First-principles data

hexagonal Sc₃PtAl₃Sn₂ [P6̄2m] by r2SCAN -> density of states at the Fermi level with spin-orbit coupling 0.53 per eV per atom
Pd5Te6 [C2/m] by r2SCAN -> density of states at the Fermi level with spin-orbit coupling 0.61 per eV per atom